When rhombohedral LaWN3 is calculated with DFT-r2SCAN, the potential-well depth of the polar phase (upper limit) is 42.7 meV/atom and the energy difference ΔE (non-polar reference minus polar structure) is 42.7 meV/atom.